## VKOF4 (P2_1/c, No. 14)
r²SCAN results
ΔEf: -3.06 eV atom⁻¹